Computed values

[r2SCAN shifted to the HSE06 gap] Sr2SnS3F2 (Pnma): energy at which direct absorption first reaches 1 per micrometre = 3.24 eV, computed absorption onset relative to the band gap = 0.04 eV, energy at which direct absorption first reaches 10 per micrometre = 4.18 eV, α at 589 nm (direct transitions only) = 0.00 per μm, photovoltaic efficiency limit of a 0.5 μm film from direct optical transitions = 2.5 %
[r2SCAN shifted to the HSE06 gap] LaO(OH) (P2₁/m, monoclinic): energy at which direct absorption first reaches 1 per micrometre = 5.93 eV, computed absorption onset relative to the band gap = 0.51 eV, energy at which direct absorption first reaches 10 per micrometre = 6.30 eV, α at 589 nm (direct transitions only) = 0.00 per μm, photovoltaic efficiency limit of a 0.5 μm film from direct optical transitions = 0.0 %
[r2SCAN shifted to the HSE06 gap] Y7Ta3O18 (P-1): energy at which direct absorption first reaches 1 per micrometre = 4.86 eV, computed absorption onset relative to the band gap = 0.30 eV, energy at which direct absorption first reaches 10 per micrometre = 5.62 eV, α at 589 nm (direct transitions only) = 0.00 per μm, photovoltaic efficiency limit of a 0.5 μm film from direct optical transitions = 0.0 %
[r2SCAN shifted to the HSE06 gap] BaTi4O9 (Pmmn): energy at which direct absorption first reaches 1 per micrometre = 4.71 eV, computed absorption onset relative to the band gap = 0.28 eV, energy at which direct absorption first reaches 10 per micrometre = 4.88 eV, α at 589 nm (direct transitions only) = 0.00 per μm, photovoltaic efficiency limit of a 0.5 μm film from direct optical transitions = 0.0 %
[r2SCAN+U+rVV10 shifted to the HSE06 gap] Ni(NO3)2·6H2O (P-1): energy at which direct absorption first reaches 1 per micrometre = 5.70 eV, computed absorption onset relative to the band gap = 0.68 eV, energy at which direct absorption first reaches 10 per micrometre = 6.40 eV, α at 589 nm (direct transitions only) = 0.00 per μm, photovoltaic efficiency limit of a 0.5 μm film from direct optical transitions = 0.0 %
[r2SCAN+rVV10 shifted to the HSE06 gap] Sr6TeSe5 (C2/m): energy at which direct absorption first reaches 1 per micrometre = 3.42 eV, computed absorption onset relative to the band gap = 0.54 eV, energy at which direct absorption first reaches 10 per micrometre = 3.73 eV, α at 589 nm (direct transitions only) = 0.00 per μm, photovoltaic efficiency limit of a 0.5 μm film from direct optical transitions = 1.4 %
[r2SCAN+rVV10 shifted to the HSE06 gap] C₇H₁₀N₂O₂ (P1̄, triclinic): energy at which direct absorption first reaches 1 per micrometre = 5.95 eV, computed absorption onset relative to the band gap = 0.10 eV, energy at which direct absorption first reaches 10 per micrometre = 6.01 eV, α at 589 nm (direct transitions only) = 0.00 per μm, photovoltaic efficiency limit of a 0.5 μm film from direct optical transitions = 0.0 %
[r2SCAN+U shifted to the HSE06 gap] Na₃LiCoTeO₆ (C2, monoclinic): energy at which direct absorption first reaches 1 per micrometre = 4.19 eV, computed absorption onset relative to the band gap = 0.77 eV, energy at which direct absorption first reaches 10 per micrometre = 5.16 eV, α at 589 nm (direct transitions only) = 0.00 per μm, photovoltaic efficiency limit of a 0.5 μm film from direct optical transitions = 0.1 %
[r2SCAN shifted to the HSE06 gap] Ca₂BiO₂(AsO₄) (Cmc2₁, orthorhombic): energy at which direct absorption first reaches 1 per micrometre = 4.93 eV, computed absorption onset relative to the band gap = 0.40 eV, energy at which direct absorption first reaches 10 per micrometre = 5.63 eV, α at 589 nm (direct transitions only) = 0.00 per μm, photovoltaic efficiency limit of a 0.5 μm film from direct optical transitions = 0.0 %
[r2SCAN+U shifted to the HSE06 gap] Ba2V3HP6O22 (P-1): energy at which direct absorption first reaches 1 per micrometre = 3.17 eV, computed absorption onset relative to the band gap = 0.02 eV, energy at which direct absorption first reaches 10 per micrometre = 5.41 eV, α at 589 nm (direct transitions only) = 0.00 per μm, photovoltaic efficiency limit of a 0.5 μm film from direct optical transitions = 2.3 %
[r2SCAN shifted to the HSE06 gap] MgF₂ (Pbcn, orthorhombic): energy at which direct absorption first reaches 1 per micrometre = 9.70 eV, computed absorption onset relative to the band gap = 0.04 eV, energy at which direct absorption first reaches 10 per micrometre = 10.24 eV, α at 589 nm (direct transitions only) = 0.00 per μm, photovoltaic efficiency limit of a 0.5 μm film from direct optical transitions = 0.0 %
[r2SCAN shifted to the HSE06 gap] CsScV2O7 (C2): energy at which direct absorption first reaches 1 per micrometre = 5.09 eV, computed absorption onset relative to the band gap = 0.05 eV, energy at which direct absorption first reaches 10 per micrometre = 5.32 eV, α at 589 nm (direct transitions only) = 0.00 per μm, photovoltaic efficiency limit of a 0.5 μm film from direct optical transitions = 0.0 %